DFT results

| crystal | symmetry | case | method | isomer shift against a source of ¹⁸⁹Ir (Os) [mm/s] |
|---|---|---|---|---|
| OsNd2NaO6 | P21/c | Mössbauer hyperfine parameters of 189Os | r²SCAN | -0.18 |
| OsCs3Cl7 | P4/mbm | Mössbauer hyperfine parameters of 189Os | r2SCAN+rVV10 | 0.95 |
| OsNaCsO4 | I-4 | Mössbauer hyperfine parameters of 189Os | r²SCAN | -3.33 |